First-principles data

## MgCd₄S₅ (#82)
r2SCAN+rVV10 results
density: 4.31 g/cm³
energy above competing phases: 13 meV/atom
cohesive energy: 3.20 eV/atom

## ZnAl₈As₆Se₄ (#21)
r2SCAN+rVV10 results
density: 3.96 g/cm³
energy above competing phases: 9 meV/atom
cohesive energy: 3.94 eV/atom

## CoNiPt6 (P4/mmm)
r2SCAN results
density: 18.6 g/cm³

## AlSb₂O₄Br (#123)
HSE06 results
density: 5.965 g/cm³
mean distance to the nearest neighbour: 2.271 Å
lattice constant a: 3.580 Å
lattice constant c: 9.000 Å
mean distance from the Al site to its 8 nearest neighbours: 2.151 Å

## MgPd₃B (#167)
r2SCAN results
density: 8.28 g/cm³
cohesive energy: 4.51 eV/atom
states at Fermi level: 0.261 per eV per atom

## Sn₂₃O₄₄ (#10)
r2SCAN results
density: 6.40 g/cm³
energy above competing phases: 26 meV/atom
cohesive energy: 4.80 eV/atom

## Cs₂AgNdBr₆ (#225)
HSEsol results
density: 4.58 g/cm³
energy above competing phases: 18 meV/atom

## Li2PbO3 (C2/c)
r2SCAN results
density: 6.97 g/cm³
energy above competing phases: -36 meV/atom
cohesive energy: 4.00 eV/atom

## Ag₃ScZrTe₅ (#12)
r2SCAN+rVV10 results
density: 6.65 g/cm³
energy above competing phases: 9 meV/atom
cohesive energy: 3.93 eV/atom

## Ga₃Br₅ (#142)
r2SCAN+rVV10 results
density: 4.19 g/cm³
energy above competing phases: -24 meV/atom
cohesive energy: 2.87 eV/atom

## a-Sb₀.₄₃Se₀.₂₆Te₀.₁₇Ge₀.₁₄
r2SCAN+rVV10 results
remark: a learned potential made the glass
density: 5.604 g/cm³
Young's modulus: 26.800 GPa
mean coordination: 2.807
mean bond length: 2.731 Å
formation energy: -0.029 eV/atom

## NaAg3PbNiO6 (P312)
r2SCAN+U results
density: 7.20 g/cm³

## La2CuAlO6 (R32)
r2SCAN+U results
density: 6.85 g/cm³
energy above competing phases: 27 meV/atom

## CaInNO (#29)
HSE06 results
density: 4.607 g/cm³
mean distance to the nearest neighbour: 2.176 Å
lattice constant a: 6.347 Å
lattice constant b: 7.281 Å
lattice constant c: 5.769 Å
mean distance from the In site to its 4 nearest neighbours: 2.147 Å

## La₂Pd₃Si (#166)
r2SCAN results
density: 8.84 g/cm³
energy above competing phases: 122 meV/atom
cohesive energy: 4.95 eV/atom
states at Fermi level: 0.65 per eV per atom

## Na₂SrTi₃Se₆ (#12)
revTPSS results
density: 4.74 g/cm³
states at Fermi level: 0.36 per eV per atom

## Cu₁₃Mg₆Co₃RhSb₃O₂₆ (#5)
r2SCAN+U results
density: 5.74 g/cm³
energy above competing phases: 18 meV/atom

## Ni₅Pt₃Sn₈ (#12)
r2SCAN results
density: 10.35 g/cm³
mean distance to the nearest neighbour: 2.596 Å
lattice constant a: 13.95 Å
lattice constant b: 8.079 Å
lattice constant c: 5.207 Å
β of the conventional cell: 90.18 °

## CoAu2Ni2 (I4mm)
PBEsol results
density: 14.45 g/cm³
mean distance to the nearest neighbour: 2.550 Å
lattice constant a: 2.714 Å
lattice constant c: 17.79 Å
mean distance from the Au site to its 12 nearest neighbours: 2.690 Å

## a-B₀.₅₂Al₀.₄₈O₁.₅
r2SCAN+rVV10 results
remark: a learned potential made the glass
density: 2.496 g/cm³
Young's modulus: 87.2 GPa
mean coordination of the cations: 3.79
mean bond length: 1.627 Å
formation energy: -2.83 eV/atom

## Sr7CdGa16Te16Se16 (P2)
HSEsol results
density: 5.22 g/cm³
energy above competing phases: 40 meV/atom

## a-Zn₀.₈Al₀.₂O₁.₁
r2SCAN+rVV10 results
remark: a learned potential made the glass
density: 4.96 g/cm³

## BaInNb₂N₅ (#194)
r2SCAN results
density: 5.94 g/cm³
energy above competing phases: 261 meV/atom
cohesive energy: 5.27 eV/atom

## LiTaOsSn (#216)
r2SCAN+rVV10 results
density: 13.18 g/cm³
cohesive energy: 5.84 eV/atom

## a-Al₀.₆₅La₀.₂Hf₀.₀₉Zr₀.₀₆O₁.₅₈
r2SCAN+rVV10 results
remark: a learned potential made the glass
density: 4.793 g/cm³
Young's modulus: 124.196 GPa
mean coordination of the cations: 5.317
mean bond length: 2.047 Å
formation energy: -3.427 eV/atom

## SrCa₂Sb₂ (#164)
r2SCAN results
density: 3.74 g/cm³
energy above competing phases: -24 meV/atom
cohesive energy: 3.47 eV/atom

## MgCd₂HgTe₄ (#156)
r2SCAN results
density: 5.696 g/cm³
mean distance to the nearest neighbour: 2.827 Å
lattice constant a: 4.623 Å
lattice constant c: 15.12 Å
mean distance from the Te site to its 4 nearest neighbours: 2.833 Å

## half-Heusler MgPtSb
r2SCAN results
density: 9.11 g/cm³
energy above competing phases: -100 meV/atom
cohesive energy: 4.09 eV/atom
states at Fermi level: 0.41 per eV per atom

## a-In₀.₆₄Sn₀.₃₆Ox
r2SCAN+rVV10 results
remark: a learned potential made the glass
density: 6.727 g/cm³
Young's modulus: 119.078 GPa
mean coordination of the cations: 5.702
mean bond length: 2.122 Å
formation energy: -1.773 eV/atom

## In2SnO4 (Pbca)
r2SCAN+rVV10 results
density: 6.49 g/cm³
energy above competing phases: 45 meV/atom
cohesive energy: 4.62 eV/atom

## amorphous aluminum hafnium oxynitride (Hf/(Al+Hf) = 0.48, N/(N+O) = 0.11)
r2SCAN+rVV10 results
remark: a learned potential made the glass
density: 6.625 g/cm³
Young's modulus: 151.625 GPa
mean coordination of the cations: 5.247
mean bond length: 1.983 Å
formation energy: -3.226 eV/atom

## SeO2 (C2/c)
rVV10 results
density: 3.933 g/cm³
mean distance to the nearest neighbour: 1.781 Å
lattice constant a: 6.755 Å
lattice constant b: 5.504 Å
lattice constant c: 5.118 Å
β of the conventional cell: 99.96 °
expt.: SeO2 (selenolite, tetragonal, P42/mbc): density = 4.161 g/cm³ (299 K, X-ray diffraction)